Q: What does DFT (LDA) give for Ga$_{2}$YN$_{3}$ (I$\bar{4}$m2)?
A: The calculated smallest direct gap is 1.756 eV.

Q: What does DFT-r2SCAN give for Co$_{3}$Cu$_{2}$Be$_{2}$Al$_{2}$ (I4mm)?
A: The formation energy is -0.3 eV/atom.

Q: What does a learned potential, quasi-harmonic to first order, on a structure that the potential relaxed and DFT didn't give for Mg2Ir5ZnB2 (P4/mbm)?
A: The mean linear thermal expansion at 300 K by a learned potential is 8.3 10⁻⁶/K, the mean linear thermal expansion from 300 to 1000 K by a learned potential is 9.1 10⁻⁶/K, the mean Grüneisen parameter at 300 K by a learned potential is 1.96, the thermal pressure coefficient at 300 K by a learned potential is 5.50 MPa/K, the thermal expansion along a at 300 K by a learned potential is 8.7 10⁻⁶/K and the thermal expansion along b at 300 K by a learned potential is 8.7 10⁻⁶/K.

Task: estimate the r2SCAN+rVV10 result for TaSCl$_{3}$ (P$\bar{4}$2$_{1}$m).
Answer: density 4.15 g/cm³, energy above competing phases 69 meV/atom and cohesive energy 4.49 eV/atom

Q: What does DFT-r2SCAN give for NaNCO (R3m) (under biaxial strain of +0.75% in the (0001) plane)?
A: The hole mass (harmonic mean over directions) is 2.358 m_e, the energy relative to the unstrained cell is 0.092 meV/atom and the mean in-plane stress, positive in tension is 0.350 GPa.

Q: What does DFT-r2SCAN give for ThAuGe (P3m1)?
A: The net magnetic moment is 0.0 μB/atom.

Q: What does DFT-r2SCAN give for LuCuTe$_{2}$ (P6$_{3}$mc)?
A: The density is 7.48 g/cm³ and the cohesive energy is 4.15 eV/atom.

Q: What does DFT-r2SCAN give for BaBe$_{2}$Si$_{2}$ (I4/mmm)?
A: The redness a* less yellowness b* is 9.

Task: estimate the PET-OMat-S (machine-learned potential) result for C15 ZrV$_{2}$ (Fd$\bar{3}$m) (using the ZrMo$_{2}$ cell parameters).
Answer: lowest optical phonon at the zone centre (negative if imaginary) 20.87 cm⁻¹

In experiments on unstrained Cu (fcc, Fm-3m), the resistivity is 1.7 μΩ cm (bulk).
Q: What does DFT-r2SCAN give for Cu (under biaxial strain of +0.8% in the (001) plane)?
A: The phonon-limited resistivity at 300 K is 2 μΩ cm.

Task: estimate the r2SCAN+rVV10 result for orthorhombic CsSnBr3 (Pnma).
Answer: hole mass in the heaviest direction 0.12 mₑ, holes' distance to the next band at their edge 1.03 eV, electrons' least distance to the next band, among the states near their edge 0.01 eV, holes' least distance to the next band, among the states near their edge 0.91 eV, distance from the electrons' edge to the other spin's 0.00 eV and distance from the holes' edge to the other spin's 0.00 eV

Task: estimate the DFT-HSE06 result for ordered Hf$_{0.5}$Zr$_{0.5}$I$_{2}$ (Pm).
Answer: calculated band gap 0.9 eV